First-principles data

formula & space group & functional & result & measured \\
\hline
Mn13Si2 & P-1 & r²SCAN & shear modulus 62 GPa & - \\
AlNi₄Y₄ & C2/m & r²SCAN & shear modulus 20.3 GPa; Young's modulus 56.6 GPa; Poisson ratio 0.39; density 5.88 g/cm³; hydrostatic bulk modulus 86.9 GPa; universal anisotropy index 1.4 & - \\
Mg2ZnSb2 & Ibam & r²SCAN & shear modulus 23.4 GPa; Young's modulus 60.5 GPa; Poisson ratio 0.29; density 4.96 g/cm³; hydrostatic bulk modulus 48.4 GPa; universal anisotropy index 0.98 & - \\
GaHfIn₂ & I4/mmm & r²SCAN & shear modulus 60.7 GPa; Young's modulus 151 GPa; Poisson ratio 0.24; density 9.79 g/cm³; hydrostatic bulk modulus 96.2 GPa; universal anisotropy index 0.52 & - \\
dicalcium manganate & Cmce & r2SCAN+U & shear modulus 82.4 GPa; Young's modulus 210 GPa; Poisson ratio 0.27; density 4.10 g/cm³; hydrostatic bulk modulus 155 GPa; universal anisotropy index 0.25 & Ca2MnO4 (K2NiF4 type, I4/mmm): density = 4.067 g/cm³ (powder, 298 K, from measured lattice constants, X-ray density) \\
SrBiSb & P21/m & r2SCAN+rVV10 & shear modulus 18.5 GPa; Young's modulus 47.2 GPa; Poisson ratio 0.27; density 7.03 g/cm³; hydrostatic bulk modulus 33.7 GPa; universal anisotropy index 0.90 & - \\
CsTi9AlSn2Bi4 & P-6m2 & r2SCAN+rVV10 & shear modulus 20 GPa; Young's modulus 51 GPa & - \\
CoMgRhTi & F-43m & r²SCAN & shear modulus 70.0 GPa; Young's modulus 180 GPa; Poisson ratio 0.29; density 7.01 g/cm³; hydrostatic bulk modulus 140 GPa; universal anisotropy index 0.09 & - \\
ZrPt5Cu2 & I4/mmm & r²SCAN & shear modulus 80.3 GPa; Young's modulus 215 GPa; Poisson ratio 0.34; density 16.7 g/cm³; hydrostatic bulk modulus 223 GPa; universal anisotropy index 1.3 & - \\
CaHgO₂ & R-3m & r²SCAN & shear modulus 17 GPa; Young's modulus 47.4 GPa & - \\
Ni₂O₆SrTe & R3 & r2SCAN+U & shear modulus 60.3 GPa; Young's modulus 158 GPa; Poisson ratio 0.31; density 5.94 g/cm³; hydrostatic bulk modulus 137 GPa; universal anisotropy index 0.31 & - \\
Ge₆Rh₄Sc & I-42m & r²SCAN & shear modulus 60.3 GPa; Young's modulus 160 GPa; Poisson ratio 0.32; density 7.88 g/cm³; hydrostatic bulk modulus 150 GPa; universal anisotropy index 0.53 & - \\
Sr2SnBi2 & Cmc21 & r2SCAN+rVV10 & shear modulus 14 GPa; Young's modulus 37 GPa & - \\
C₆H₈BaO₁₀S₂ & P-1 & r2SCAN+rVV10 & shear modulus 13.3 GPa; Young's modulus 35.6 GPa; Poisson ratio 0.34; density 2.57 g/cm³; hydrostatic bulk modulus 35.1 GPa; universal anisotropy index 1.7 & - \\
AgF₅Si & C2/c & r²SCAN & shear modulus 10.8 GPa; Young's modulus 29.8 GPa; Poisson ratio 0.38; density 3.95 g/cm³; hydrostatic bulk modulus 36.2 GPa; universal anisotropy index 12 & - \\
Sb₃Sc₆Se₆Tl₂ & P-31m & r²SCAN & shear modulus 23 GPa; Young's modulus 59 GPa & - \\